Compound	Space group	Functional	Remark	Result
PrCoSi	P4/nmm, No. 129	HISS	doubtful: the cells may be in different spin or electronic states, so their differences needn't come from the stated change; other calculations of this phase find no net moment	magnetic moment 2.15 μB per formula unit
Li2MnS2	Ibam	GGA-PBE	-	net magnetic moment 0.00 μB per formula unit
KTlSn₂O₆	Fm3̄m, No. 225	r²SCAN+rVV10	-	total spin moment per formula unit 0.00 μB
Ga(NH3)H3	Pmn21	HSE06+D3	-	magnetic moment per formula unit 0.00 μB
L10 AgAu	P4/mmm, No. 123	r2SCAN meta-GGA	-	total spin moment 0.00 μB per formula unit
EuTh2MgP4	R-3m	r2SCAN meta-GGA	the magnetic order is undecided	magnetic moment 0.00 μB/formula unit
η-MgZn2	P63/mmc	r2SCAN meta-GGA	-	total spin moment per formula unit 0.00 μB
Cu₃Cd₂Zn₂Al₃Te₈Se₂	C2, No. 5	r2SCAN meta-GGA	-	magnetic moment 0.00 μB/formula unit
Ti5BSb3	P63/mcm	r2SCAN meta-GGA	-	magnetic moment per formula unit 0.00 μB
Mn₂GaAl₂Si	P4mm, No. 99	DFT-LDA	another spin order may be lower	net magnetic moment 3.61 μB/formula unit
Sc₂Fe₃Ge₂Si₃	P4/mnc, No. 128	r2SCAN meta-GGA	the magnetic order is undecided	magnetic moment 0.00 μB/formula unit
Hf₇ZrO₁₆	P1, No. 1	r2SCAN meta-GGA	-	magnetic moment per formula unit 0.00 μB
RaCaSn	Pnma, No. 62	r2SCAN meta-GGA	-	total spin moment per formula unit 0.00 μB
Cd(OH)F·2H₂O	Cm, No. 8	r²SCAN+D4	-	total magnetic moment per formula unit 0.00 μB
LaSbSe	I4/mmm, No. 139	r²SCAN+rVV10	-	magnetic moment 0.00 μB/formula unit
HgCdSe₂	P3₂21, No. 154	r2SCAN meta-GGA	-	net magnetic moment 0.00 μB/formula unit